Simulation summary

| crystal | symmetry | case | method | remark | result | measured |
|---|---|---|---|---|---|---|
| tetragonal zinc aluminum oxide ZnAl2O4 | P-42m | constrained to the CdAl2O4 lattice | MACE-MPA-0 (machine-learned potential) | - | bulk modulus K 72 GPa | ZnAl2O4 (spinel, Fd-3m): bulk modulus 204 GPa (powder, 298 K, isothermal, 3rd-order Birch-Murnaghan fit, K' free, high-pressure X-ray diffraction) |
| Ce2O2S | P-3m1 | on the lattice of Sm2O2S | DFT (PBEsol) | - | density of states within about 0.2 eV of the Fermi energy 1.979 states/eV per atom; spin polarization ratio near the Fermi energy 72.27 %; maximum local spin moment 0.705 Bohr magnetons | - |
| Cr2Co | Fd-3m | -0.5% biaxial strain in the (111) plane | DFT (r2SCAN) | - | V/N 11.2 A^3/atom | - |
| rhombohedral lithium barium copper phosphide Li2BaCu2P2 | R-3m | - | DFT (r2SCAN) | - | EFG asymmetry parameter η at the Cu site 0.00; Cu quadrupolar coupling magnitude 51.1 MHz; highest Cu NQR frequency 25.6 MHz; main component Vzz of the EFG tensor at P -2.00 ×10²¹ V/m²; EFG asymmetry parameter η at the P site 0.00 | - |
| rhombohedral Al7P2As3Sb2 | R3m | - | PET-MAD-S 1.6+D3(BJ) (machine-learned potential) | - | frequency of the lowest Γ-point optical mode (negative values denote imaginary frequencies) 36.41 cm^-1 | - |
| tetragonal silver mercury oxide Ag2HgO2 | P43212 | - | r2SCAN shifted to the HSE06 gap | - | ordinary-ray index of refraction at a wavelength of 589 nm 2.85; refractive index along the c axis at 589 nm 3.06 | - |
| scheelite-type PbMoO4 | - | start: r²SCAN | G₀W₀@r2SCAN | - | minimum direct G0W0 band gap (r2SCAN starting point) 4.51 eV; lowest direct bandgap relative to the fundamental bandgap (one-shot GW from r2SCAN) 0.11 eV | - |
| Y3FeAlS7 | P63 | - | DFT (r2SCAN) | - | Al–S nearest-neighbor distance 2.23 Å; Fe–S nearest-neighbor distance 2.47 Å; Y–S nearest-neighbor distance 2.76 Å | - |
| orthorhombic CuCN2 | Cmcm | - | DFT (r2SCAN) | - | main component Vzz of the EFG tensor at N -2.60 ×10²¹ V/m²; EFG asymmetry parameter η at the N site 0.05; N quadrupolar coupling magnitude 1.28 MHz; highest N NQR frequency 0.980 MHz | - |
| monoclinic zinc manganese selenide Zn2MnSe3 | Cc | - | DFT (r2SCAN) | - | shear modulus 23.5 GPa; Young's modulus of elasticity 62.5 GPa; Poisson's ratio 0.33; crystal density 4.98 g/cm^3; K 60.6 GPa; elastic anisotropy index Aᵁ 0.79 | - |
| diaspore (AlO(OH)) | Pnma | - | DFT (r2SCAN) | - | formation energy -2.50 eV per atom | formation enthalpy -2000 kJ/mol for Al2O3(H2O) (diaspore, 298 K) |
| orthorhombic Sc-Zn compound Sc3Zn11 | Immm | - | DFT (r2SCAN) | - | formation energy -0.31 eV per atom | - |
| monoclinic thallium bismuth plutonium selenide Tl2BiPuSe4 | P2/m | - | r2SCAN+rVV10 | - | m*_DOS (electrons) 0.48 m₀; 300 K effective density of conduction-band states NC 8.3e+18 cm⁻³; gap to the next-higher conduction band in the same spin channel 0.17 eV; hole mass 29 m₀; hole DOS effective mass 13 m₀; effective density of states in the valence band at 300 K 1.1e+21 cm⁻³ | - |
| trigonal lithium tantalum selenide LiTa2Se4 | P-3m1 | - | r2SCAN+rVV10 | - | shear modulus 38 GPa; Young's modulus of elasticity 94 GPa | - |
| CaTcO4Br | C2/m | - | DFT (r2SCAN) | - | number of electrons in occupied 4d states per Tc atom 4.2; normalized first moment of the occupied Tc 4d projected density of states about the VBM -5.91 eV; number of electrons in occupied 2p states per O atom 4.7; normalized first moment of the occupied O 2p projected density of states about the VBM -3.55 eV; number of electrons in occupied 4p states per Br atom 5.7; normalized first moment of the occupied Br 4p projected density of states about the VBM -0.55 eV | - |
| MgVI6 | R-3m | - | r2SCAN+U+rVV10 | - | V/N 51.4 A^3/atom | - |
| BaLa2ZnS5 | I4/mcm | La on Zn's site | hybrid DFT (HSE06) | - | (+/0) charge transition level above the VBM 2.32 eV; donor ionization energy (+/0) 0.02 eV | - |
| trigonal manganese iron germanide MnFeGe | P-3m1 | - | DFT (r2SCAN) | - | V/N 13.1 A^3/atom | - |
| trigonal strontium yttrium sulfide SrY2S3 | P-3m1 | ordered, space group P3m1, 33% unlike pairs | WC | doubtful: it includes the strain energy of another functional's geometry | formation energy -2.28 eV per atom | - |
| pseudobrookite-type Al2TiO5 | - | nitrogen substituting for oxygen, multiplicity 4, Wyckoff letter c, fractional position 0, 0.24, 0.25 | hybrid DFT (HSE06) | - | (3+/2+) charge transition level above the VBM 0.39 eV; (3+/2+) charge transition level below the CBM 4.36 eV | - |
| monoclinic Ag-Cu-Sn compound Ag9Cu3Sn4 | Pm | (010)-plane biaxial strain: -4.5%, cell clamped out of plane | DFT (PBEsol) | doubtful | strain-induced change in total energy 60.38 meV/atom | - |
| Ba4Mg(CN2)4F2 | I-4 | - | DFT (r2SCAN) | - | net magnetic moment μ 0.00 μ_B/atom | - |
| tetragonal Sr2Ca2BiSbO | I4mm | - | r2SCAN+rVV10 and r2SCAN | - | most intense Raman peak 121 cm^-1; area percentage of the strongest Raman peak 30; Raman efficiency of the strongest peak 310 ×10⁻⁹ per cm per sr; Raman scattering efficiency dS/dΩ summed over all modes 1000 ×10⁻⁹ per cm per sr; average ion-clamped dielectric constant 7.82 | - |
| orthorhombic Ba4MgSbO8 | Cmmm | - | hybrid DFT (HSE06) | - | calculated Eg (one spin channel) 5.13 eV | - |